DFT results

Calculations on Cu3NbSe2S2 [P-42m, tetragonal] with r2SCAN+rVV10 yield a ΔE_f of -0.64 eV atom⁻¹.